Computed values

We ran DFT-r2SCAN on MgPdGa3 intermetallic (P2_1/c) and found that its Bader volume averaged over Mg sites is 6.8 Å3, its Bader volume averaged over Pd sites is 21.5 Å3 and its Bader volume averaged over Ga sites is 19.3 Å3.

When La5Rh3Se2 (lanthanum rhodium selenide) (Cmmm) is calculated with derived from ABINIT (r²SCAN) and from the RPA on formation and cohesion (on r²SCAN's orbitals), the formation energy difference (RPA − DFT) is 0.14 eV atom⁻¹.

We ran DFT-r2SCAN on MnAu6Al intermetallic (I4/mmm) and found that its mean ε2 over 800–2500 nm (interband only, no Drude term) is 32.

When the Zn_Cu defect in copper(I) oxide (Pn-3m) is calculated with DFT-HSE06, the E(+/0) - E_VBM is 1.35 eV, the E_CBM - E(+/0) is 0.68 eV, the E(0/-) - E_VBM is 1.95 eV and the E_CBM - E(0/-) is 0.08 eV.